First-principles data

| formula | symmetry | functional | remark | bulk-to-shear modulus ratio | longitudinal sound velocity [km s⁻¹] | transverse elastic wave velocity v_t [km s⁻¹] | mean sound speed [km s⁻¹] | θ_D [K] | theoretical minimum κ_L [W/m-K] |
|---|---|---|---|---|---|---|---|---|---|
| ThAg2 | #191 | DFT (r2SCAN) | metallic, and in good metals electrons carry most of the heat | 2.38 | 3.60 | 1.87 | 2.09 | 219 | 0.51 |
| Sr3Au3In8 | #12 | DFT (r2SCAN) | metallic, and in good metals electrons carry most of the heat | 2.23 | 3.23 | 1.71 | 1.91 | 194 | 0.43 |
| CoPt | P4/nmm | DFT (r2SCAN) | metallic, and in good metals electrons carry most of the heat | 2.61 | 4.77 | 2.40 | 2.69 | 339 | 0.95 |
| Ba4Ni3C5 | #12 | DFT (r2SCAN) | metallic, and in good metals electrons carry most of the heat | 3.31 | 3.91 | 1.82 | 2.04 | 224 | 0.57 |
| Sr12Zn5In | #71 | DFT (r2SCAN) | metallic, and in good metals electrons carry most of the heat | 1.66 | 3.14 | 1.81 | 2.01 | 178 | 0.33 |
| Hf6Ni7Ga16 | #225 | DFT (r2SCAN) | metallic, and in good metals electrons carry most of the heat | 1.97 | 4.88 | 2.69 | 3.00 | 364 | 0.95 |
| HfTi3As2 | #107 | DFT (r2SCAN) | metallic, and in good metals electrons carry most of the heat | 2.07 | 5.55 | 3.01 | 3.36 | 392 | 0.99 |
| double perovskite Ca3OsO6 | - | DFT (r2SCAN) | - | 2.13 | 6.34 | 3.41 | 3.81 | 485 | 1.3 |
| Zr3NbAl8 | #160 | DFT (r2SCAN) | metallic, and in good metals electrons carry most of the heat | 1.28 | 7.45 | 4.61 | 5.08 | 587 | 1.4 |
| RuOsP4 | P2/m | DFT (r2SCAN) | - | 1.31 | 7.39 | 4.55 | 5.02 | 610 | 1.5 |
| MnCoRuAl | #216 | DFT (r2SCAN) | metallic, and in good metals electrons carry most of the heat | 1.61 | 6.45 | 3.76 | 4.17 | 533 | 1.4 |
| La5AgAl4 | #123 | DFT (r2SCAN) | metallic, and in good metals electrons carry most of the heat | 1.92 | 3.97 | 2.20 | 2.45 | 241 | 0.51 |
| Ag2Cu(SeO3)2 | C2/m | r2SCAN+rVV10 | - | 3.22 | 3.32 | 1.55 | 1.75 | 213 | 0.60 |
| Sr2Au3 | #71 | DFT (r2SCAN) | metallic, and in good metals electrons carry most of the heat | 2.81 | 2.90 | 1.42 | 1.60 | 160 | 0.36 |
| Zr4GaC2P | #187 | DFT (r2SCAN) | metallic, and in good metals electrons carry most of the heat | 1.47 | 6.85 | 4.09 | 4.53 | 530 | 1.3 |
| Sc4Pd2CuGa | #166 | DFT (r2SCAN) | metallic, and in good metals electrons carry most of the heat | 2.52 | 5.14 | 2.62 | 2.93 | 334 | 0.84 |
| MgAg7Zn4 | #2 | DFT (r2SCAN) | metallic, and in good metals electrons carry most of the heat | 3.50 | 3.88 | 1.77 | 1.99 | 234 | 0.64 |
| X1-holmium oxyorthosilicate | - | DFT (r2SCAN) | - | 2.40 | 5.69 | 2.95 | 3.30 | 426 | 1.2 |
| Ta5Ge3C | #193 | DFT (r2SCAN) | metallic, and in good metals electrons carry most of the heat | 1.88 | 5.16 | 2.88 | 3.20 | 386 | 0.99 |
| CrON | C2/m | DFT (r2SCAN) | - | 1.55 | 9.39 | 5.53 | 6.13 | 898 | 2.8 |
| SrCaMg2In2 | #164 | DFT (r2SCAN) | metallic, and in good metals electrons carry most of the heat | 1.28 | 4.21 | 2.60 | 2.87 | 278 | 0.55 |
| Mg2CrRh3 | #65 | DFT (r2SCAN) | metallic, and in good metals electrons carry most of the heat | 1.86 | 5.64 | 3.16 | 3.51 | 431 | 1.1 |
| Sr2Pt2Sn | C2/c | DFT (r2SCAN) | metallic, and in good metals electrons carry most of the heat | 2.25 | 3.53 | 1.87 | 2.09 | 212 | 0.47 |
| BSF | #38 | r2SCAN+rVV10 | - | 1.76 | 4.52 | 2.57 | 2.86 | 331 | 0.82 |